Calculated properties

PBEsol+DMFT gives Mg<sub>6</sub>NiPtPd<sub>4</sub> (I4/mmm, tetragonal) (-1.6% uniaxial deformation along [001]) a largest screened d-shell local moment in the paramagnetic phase of 0.092 μB, a largest instantaneous d-shell moment m<sub>inst</sub> of 0.868 μB and a quasiparticle mass enhancement of 1.093.
PBEsol+DMFT predicts that a (100) slab of Mn<sub>2</sub>Fe<sub>3</sub>Ni<sub>2</sub> (C2/m, monoclinic) (film thickness 14.8 Å) (remark: not the ground state) has a largest screened d-shell local moment in the paramagnetic phase of 2.321 μB and a largest instantaneous d-shell moment m<sub>inst</sub> of 2.899 μB.
PBEsol+DMFT gives a (100) slab of Sr<sub>2</sub>Ti<sub>2</sub>As<sub>2</sub>OF<sub>2</sub> (I4/mmm, tetragonal) (film thickness 4.0 Å) a largest screened d-shell local moment in the paramagnetic phase of 0.699 μB, a largest instantaneous d-shell moment m<sub>inst</sub> of 1.583 μB and a quasiparticle mass enhancement of 1.712.
PBEsol+DMFT gives Ti<sub>5</sub>Mn<sub>4</sub>Co (P4/mmm, tetragonal) a largest screened d-shell local moment in the paramagnetic phase of 0.739 μB, a largest instantaneous d-shell moment m<sub>inst</sub> of 2.114 μB and a quasiparticle mass enhancement of 1.524.